ThRe2Si2 [Imma]; PET-OMat, quasi-harmonic to first order, at constant pressure (on a structure that the potential relaxed and DFT didn't); MLIP-predicted specific heat at constant pressure at room temperature 114.5 J/(mol K)
orthorhombic MoFe2B [Cmcm, No. 63]; a learned potential, quasi-harmonic to first order, at constant pressure, on a structure that the potential relaxed and DFT didn't; MLIP-predicted specific heat at constant pressure at room temperature 83.6 J/(mol K)
hexagonal Zr3Ti2Ir3N [P63/mcm, No. 193]; a learned potential, quasi-harmonic to first order, at constant pressure, on a structure that the potential relaxed and DFT didn't; MLIP-predicted specific heat at constant pressure at room temperature 207.0 J/(mol K)
YGeB [I41md]; a learned potential, quasi-harmonic to first order, at constant pressure, on a structure that the potential relaxed and DFT didn't; MLIP-predicted specific heat at constant pressure at room temperature 65.1 J/(mol K)
rhombohedral KCu4P2 [R-3m, No. 166]; a learned potential, quasi-harmonic to first order, at constant pressure, on a structure that the potential relaxed and DFT didn't; MLIP-predicted specific heat at constant pressure at room temperature 168.7 J/(mol K)
hexagonal Zr3Nb2Al3B [P63/mcm, No. 193]; a learned potential, quasi-harmonic to first order, at constant pressure, on a structure that the potential relaxed and DFT didn't; MLIP-predicted specific heat at constant pressure at room temperature 200.7 J/(mol K)
rhombohedral SrNi12B6 [R-3m, No. 166]; a learned potential, quasi-harmonic to first order, at constant pressure, on a structure that the potential relaxed and DFT didn't; MLIP-predicted specific heat at constant pressure at room temperature 395 J/(mol K)
cubic Ba5Pd6Ge6 [Im-3m, No. 229]; a learned potential, quasi-harmonic to first order, at constant pressure, on a structure that the potential relaxed and DFT didn't; MLIP-predicted specific heat at constant pressure at room temperature 420 J/(mol K)
Heusler DyPd2In; a learned potential, quasi-harmonic to first order, at constant pressure, on a structure that the potential relaxed and DFT didn't; MLIP-predicted specific heat at constant pressure at room temperature 101.2 J/(mol K)
monoclinic W3Pt [P21/m, No. 11]; a learned potential, quasi-harmonic to first order, at constant pressure, on a structure that the potential relaxed and DFT didn't; MLIP-predicted specific heat at constant pressure at room temperature 96.0 J/(mol K)
orthorhombic NaAuSn [Pnma, No. 62]; a learned potential, quasi-harmonic to first order, at constant pressure, on a structure that the potential relaxed and DFT didn't; MLIP-predicted specific heat at constant pressure at room temperature 74.4 J/(mol K)
SrCaSn [Pnma]; a learned potential, quasi-harmonic to first order, at constant pressure, on a structure that the potential relaxed and DFT didn't; MLIP-predicted specific heat at constant pressure at room temperature 74.1 J/(mol K)
tetragonal BaTa2O6 [P4/mmm, No. 123]; PET-OMAD, quasi-harmonic to first order, at constant pressure (on a structure that the potential relaxed and DFT didn't); MLIP-predicted specific heat at constant pressure at room temperature 181.8 J/(mol K)
rhombohedral Rb4BeP2 [R-3m, No. 166]; PET-OMAD, quasi-harmonic to first order, at constant pressure (on a structure that the potential relaxed and DFT didn't); MLIP-predicted specific heat at constant pressure at room temperature 166.6 J/(mol K)
HoPdPt4 [F-43m]; a learned potential, quasi-harmonic to first order, at constant pressure, on a structure that the potential relaxed and DFT didn't; MLIP-predicted specific heat at constant pressure at room temperature 148.2 J/(mol K)
tetragonal Pd2Cu3Cd4In [P4/mmm, No. 123]; a learned potential, quasi-harmonic to first order, at constant pressure, on a structure that the potential relaxed and DFT didn't; MLIP-predicted specific heat at constant pressure at room temperature 251 J/(mol K)